Calculated properties

| Formula | Space group | Theory | Result |
|---|---|---|---|
| Zn3Be2Te5 | C2 | DFT-HSE06 | unit-cell volume 522.2 Å³; number of formula units Z 2 |
| Ba3Al4Ge2 | P-62m, no. 189 | DFT-r2SCAN | cell volume V (Z = 1) 266.0 Å³ |
| BaAg2AlTe4 | I-42m, no. 121 | DFT-HSE06 | conventional cell volume 511.7 Å³; number of atoms in the cell 16 |
| YScB2N4 | P2/m | PET-OMat-S (machine-learned potential) | unit-cell volume 81.23 Å³; number of atoms in the cell 8 |
| HfNbN2 | P-6m2, no. 187 | DFT-PBE | volume of the unit cell (Z = 1) 44.93 Å³; volume per atom 11.23 Å³ |
| Nb2NiOs5 | Amm2, no. 38 | DFT-r2SCAN | cell volume V 232.2 Å³; number of formula units Z 2; volume per atom 14.51 Å³ |
| fcc Ir | Fm-3m | DFT-PBEsol | unit-cell volume (4 atoms) 56.14 Å³; volume per atom 14.03 Å³ |
| Na4PuO4 | C2/m | DFT-r2SCAN | unit cell volume 272.9 Å³; number of formula units Z 2; volume per atom 15.16 Å³ |
| Zn3CdSb8 | P1, no. 1 | DFT-r2SCAN | unit cell volume 387.8 Å³; number of formula units Z 1 |
| BaCa2Mg | P4mm | DFT-PBEsol | unit cell volume (Z = 1) 159.2 Å³ |
| Ta2NbAl9 | C2/m | DFT (LDA) | conventional cell volume (24 atoms) 366.1 Å³ |
| CsRb2Na3As2 | R-3m, no. 166 | revTPSS | cell volume (hexagonal axes) 929.9 Å³; number of formula units Z 3; volume per atom 38.75 Å³ |
| In2AsSb | P3m1 | DFT-r2SCAN | unit cell volume (4 atoms) 127.3 Å³; volume per atom 31.82 Å³ |
| AgInSnTe3Se | P1, no. 1 | rev-vdW-DF2 | unit cell volume 236.6 Å³; number of atoms in the cell 7; volume per atom 33.80 Å³ |
| LaAlTa2O8 | P2/m, no. 10 | DFT-PBEsol | cell volume (12 atoms) 146.9 Å³ |
| Cd2HgTe3 | Pmn21, no. 31 | Stillinger-Weber (force field) | conventional cell volume (12 atoms) 406.6 Å³; volume per atom 33.89 Å³ |
| VNi7 | Fm-3m, no. 225 | DFT-r2SCAN | volume of the conventional unit cell (Z = 4) 343.0 Å³ |
| Sc3Sb2Se | P-3m1, no. 164 | DFT-r2SCAN | volume of the conventional unit cell (Z = 1) 142.3 Å³ |
| CuIn3 | R-3m, no. 166 | DFT-PBE | volume of the conventional unit cell (hexagonal axes, 12 atoms) 280.8 Å³ |
| Hf5ZrGa2O2 | Amm2 | SevenNet-l3i5 (machine-learned potential) | unit cell volume 337.4 Å³; number of atoms in the cell 20 |
| α′-FeCo | - | DFT-r2SCAN | cell volume 22.86 Å³; number of formula units Z 1 |
| gallium monoxide | P63mc, no. 186 | PBEsol+D3 | unit-cell volume 52.55 Å³; number of atoms in the cell 4; volume per atom 13.14 Å³ |
| MgPb2SnSe4 | C2/m, no. 12 | DFT-r2SCAN | conventional cell volume (Z = 2) 428.4 Å³ |
| tetragonal iron monotelluride | - | HSEsol | volume of the conventional unit cell 105.4 Å³; number of atoms in the cell 4; volume per atom 26.35 Å³ |